Calculated properties

compound; symmetry; functional; result
Rb2BaCd2O4 (rubidium barium cadmium oxide); No. 12; PBEsol; unit-cell volume (18 atoms) 372.6 Å³
titanium mononitride; -; PBE; unit cell volume (8 atoms) 77.24 Å³
In2Ga5P5Sb2; R3m; r2SCAN; "volume of the unit cell (hexagonal axes, Z = 3) 1015 Å³; volume per atom 24.16 Å³"
ordered CGe0.5Si4.5; No. 156; OFR2; unit cell volume (12 atoms) 203.3 Å³
intermetallic TiTa6W5; No. 71; r2SCAN; cell volume V (24 atoms) 404.6 Å³
CsRbLi2Mo2O8; No. 143; HSE06; volume of the unit cell (14 atoms) 267.8 Å³
ordered Ge0.125Si0.875C; No. 156; PET-OMAD-S+D3(BJ) (machine-learned potential); "conventional cell volume 165.6 Å³; number of atoms in the cell 16"
RaPb2Se3 (radium lead selenide); No. 71; r2SCAN+rVV10; "unit cell volume 388.3 Å³; number of formula units Z 2; volume per atom 32.36 Å³"
Ti2Ni3Al; P4/mmm; HISS; "unit-cell volume 76.40 Å³; number of atoms in the cell 6; volume per atom 12.73 Å³"
Cd5SSe3Te; No. 160; HSEsol; unit cell volume (hexagonal axes, 30 atoms) 850.6 Å³
SnSi (tin silicide); No. 38; PET-MAD-S 1.6 (machine-learned potential); "cell volume 218.5 Å³; number of formula units Z 4"
WCu8; I4/mmm; PBEsol; "unit cell volume 214.7 Å³; number of formula units Z 2"